DFT results

Crystal, Symmetry, Theory, Result
MnNi2Pd8, "C2/m, No. 12", r²SCAN, first-neighbor distance r(Ni–Pd) 2.60 angstrom; first-neighbor distance r(Mn–Pd) 2.68 angstrom
Mn2TiS4, C2/m, r²SCAN, first-neighbor distance r(Ti–S) 2.40 angstrom; first-neighbor distance r(Mn–S) 2.42 angstrom
CaTiNbIr2, "I-4m2, No. 119", r²SCAN, first-neighbor distance r(Nb–Ir) 2.56 angstrom; first-neighbor distance r(Ti–Ir) 2.56 angstrom; first-neighbor distance r(Ca–Ir) 3.34 angstrom
Ba2Sr(BO3)2, C2/m, r²SCAN, first-neighbor distance r(B–O) 1.38 angstrom; first-neighbor distance r(Sr–O) 2.45 angstrom; first-neighbor distance r(Ba–O) 2.78 angstrom
Ag2TeSe2, "C2/m, No. 12", r2SCAN+rVV10, first-neighbor distance r(Ag–Se) 2.59 angstrom; first-neighbor distance r(Te–Se) 2.82 angstrom
ZrMoO5, C2/c, r²SCAN, first-neighbor distance r(Mo–O) 1.76 angstrom; first-neighbor distance r(Zr–O) 1.99 angstrom
KAg3Mg4F12, "Im-3, No. 204", r²SCAN, first-neighbor distance r(Mg–F) 1.98 angstrom; first-neighbor distance r(Ag–F) 2.47 angstrom; first-neighbor distance r(K–F) 2.77 angstrom
Ag2FeF8, "P-3m1, No. 164", r2SCAN+U, first-neighbor distance r(Fe–F) 1.85 angstrom; first-neighbor distance r(Ag–F) 2.07 angstrom
Sc3TiCo8, "R3m, No. 160", r²SCAN, first-neighbor distance r(Co–Co) 2.40 angstrom; first-neighbor distance r(Sc–Co) 2.79 angstrom; first-neighbor distance r(Ti–Co) 2.80 angstrom
Pt2HfGa, "P63/mmc, No. 194", r²SCAN, first-neighbor distance r(Pt–Ga) 2.58 angstrom; first-neighbor distance r(Pt–Hf) 2.83 angstrom
Y2TiIr4Si3, P-4m2, r²SCAN, first-neighbor distance r(Ir–Si) 2.40 angstrom; first-neighbor distance r(Ti–Ir) 2.51 angstrom; first-neighbor distance r(Y–Si) 3.10 angstrom
BaMg4Cu, "Pmma, No. 51", r²SCAN, first-neighbor distance r(Mg–Cu) 2.65 angstrom; first-neighbor distance r(Ba–Cu) 3.40 angstrom